First-principles data

Within r²SCAN+rVV10, the Ba-Pt-Bi compound BaPtBi (space group P-6m2) is found to have a cell volume V of 92.16 Å³, a number of formula units Z of 1 and a volume per atom of 30.72 Å³.
Within DFT (PBEsol), CaYPt2Ga (space group Imm2) is found to have a unit cell volume of 203.2 Å³, a number of atoms in the cell of 10 and a volume per atom of 20.32 Å³.
Ba2Sr2Au3 (space group I213) was studied in r2SCAN meta-GGA, where its unit cell volume (28 atoms) equals 959.0 Å³.
Ba$_{7}$Sr$_{6}$Cd(O$_{2}$)$_{14}$ (space group P-1) was studied in r2SCAN meta-GGA, where its volume of the unit cell equals 657.3 Å³ and its number of formula units Z equals 1.
rock-salt AgCl was studied in r²SCAN+D3(BJ), where its volume of the conventional unit cell (8 atoms) equals 166.6 Å³.
Within r2SCAN meta-GGA, the Zr-Zn-Al compound Zr$_{2}$ZnAl$_{3}$ (space group P6$_{3}$/mmc) is found to have a conventional cell volume (Z = 2) of 207.6 Å³.
Within MACE-MPA-0 (machine-learned potential), magnesium sulfide (MgS) (space group P3m1) is found to have a conventional cell volume (28 atoms) of 650.2 Å³.
CuAsN$_{2}$ (space group I-42d) was studied in PBEsol+D3, where its volume of the conventional unit cell (16 atoms) equals 178.0 Å³.
Within DFT (PBEsol), yttrium bismuth oxide (YBiO$_{3}$) (space group R3c) is found to have a conventional cell volume (hexagonal axes) of 461.4 Å³ and a number of formula units Z of 6.
the Ba-Sr-In compound Ba$_{3}$Sr$_{2}$In$_{2}$ (space group R-3m) was studied in r2SCAN meta-GGA, where its unit cell volume (hexagonal axes, Z = 3) equals 906.4 Å³.
fluorite-type CuAl$_{2}$ was studied in PET-OMAD-S (machine-learned potential), where its unit cell volume (Z = 4) equals 188.0 Å³.
Within r²SCAN+D4, MgLuCu2 (space group P4/mmm) is found to have a unit-cell volume of 68.43 Å³, a number of formula units Z of 1 and a volume per atom of 17.11 Å³.
Within PET-OMat-S (machine-learned potential), the Ru-Ni-Pt-Al compound Ru$_{2}$Ni$_{3}$PtAl$_{6}$ (space group P4/mmm) is found to have a volume of the conventional unit cell of 156.6 Å³ and a number of formula units Z of 1.
Within r2SCAN meta-GGA, hafnium titanium phosphide (Hf$_{7}$Ti$_{2}$P) (space group P-6m2) is found to have a cell volume V (10 atoms) of 206.4 Å³.
Within PET-OMAD-S (machine-learned potential), GeSi$_{5}$C$_{6}$ (space group P3m1) is found to have a cell volume of 127.2 Å³ and a number of atoms in the cell of 12.
the Sc-Zn-Cd-Sn compound Sc$_{4}$ZnCd$_{3}$Sn$_{4}$ (space group Imm2) was studied in HSEsol (remark: doubtful: it relaxed to a cell whose proportions differ from the given one's by over 8%), where its conventional cell volume equals 512.1 Å³ and its number of formula units Z equals 2.